Calculated properties

r²SCAN gives AlGeLaPt (space group Cmcm, no. 63) a unit cell volume (16 atoms) of 337.0 Å³. BLYP gives AgIr7 (space group P4/mmm, no. 123) a unit cell volume (8 atoms) of 126.6 Å³ and a volume per atom of 15.83 Å³. rev-vdW-DF2 gives GeS (space group P63/mmc) a conventional cell volume of 81.33 Å³ and a number of atoms in the cell of 4. PBEsol+D3 predicts that As2Cs2Ga2O (space group C2/m, no. 12) has a conventional cell volume (Z = 2) of 358.2 Å³. r²SCAN gives Ce3IS8Si2 (space group C2/c, no. 15) a volume of the unit cell (56 atoms) of 1374 Å³. r2SCAN+D4 gives In2S2Se (space group R-3m, no. 166) a unit cell volume (hexagonal axes, 15 atoms) of 352.9 Å³. r2SCAN+U gives MnAl2O4 spinel (space group Fd-3m) a volume of the unit cell of 553.3 Å³ and a number of formula units Z of 8. r²SCAN predicts that O6Si2Zr (space group P-31m, no. 162) has a unit cell volume (Z = 1) of 84.99 Å³ and a volume per atom of 9.444 Å³. r²SCAN predicts that CuMgGe3N5 (space group P21) has a unit-cell volume (60 atoms) of 684.6 Å³. GGA-PBEsol predicts that Ir3Li (space group Imm2, no. 44) has a unit-cell volume (Z = 2) of 107.7 Å³. r²SCAN predicts that BiLaMg2O6 (space group R-3, no. 148) has a cell volume (hexagonal axes, 30 atoms) of 412.7 Å³. MACE-MPA-0 (machine-learned potential) predicts that CdMgSSe (space group P3m1) has a unit cell volume of 106.9 Å³ and a number of atoms in the cell of 4. r²SCAN predicts that GaPd2Sn3 (space group R-3m, no. 166) has a cell volume (hexagonal axes, Z = 6) of 768.6 Å³. GGA-PBEsol predicts that CdSb2 (space group I4122, no. 98) has a volume of the conventional unit cell of 367.4 Å³ and a number of atoms in the cell of 12. r2SCAN+rVV10 gives Co2Ni2Se5 (space group P63/mmc, no. 194) a unit-cell volume (Z = 2) of 291.4 Å³. PET-OMat-S (machine-learned potential) gives Fe2GeLa (space group R-3m, no. 166) a volume of the conventional unit cell (hexagonal axes, 12 atoms) of 230.9 Å³ and a volume per atom of 19.24 Å³.